According to HSE06+D3, PtSiSb (Pbca) has a total spin moment of 0.00 μB/formula unit.
At the DFT-r2SCAN level, TaMnIrNi (Pmmm) (remark: another spin order may be lower) shows a total spin moment of 2.79 μB/formula unit.
At the r2SCANh level, Sc2IrO6 (P-31m) (remark: the magnetic order is undecided) shows a total spin moment of 0.00 μB/formula unit.
According to r2SCAN+rVV10, monoclinic InSe (C2/m) has a total spin moment of 0.00 μB/formula unit.
At the r2SCAN+rVV10 level, AgAl3As2Te2 (C2) shows a total spin moment of 0.00 μB/formula unit.
According to DFT-r2SCAN, BaSnSb2S6 (P21/c) has a total spin moment of 0.00 μB/formula unit.
At the DFT-PBEsol level, MgMnO2 (P21/m) shows a total spin moment of 0.00 μB/formula unit.
According to DFT-r2SCAN, Sc2TiO5 (Cmcm) has a total spin moment of 0.00 μB/formula unit.
According to DFT-PBEsol, CrNbO3 (R-3) (remark: another spin order may be lower) has a total spin moment of 2.42 μB/formula unit.
According to DFT-r2SCAN, CuNiF6 (R-3) (remark: the magnetic order is undecided) has a total spin moment of 1.00 μB/formula unit.
At the DFT-r2SCAN level, Ta9In3N4 (P63/mcm) shows a total spin moment of 0.00 μB/formula unit.
At the r2SCAN+rVV10 level, NaIn2Cl3 (I4/mmm) shows a total spin moment of 0.00 μB/formula unit.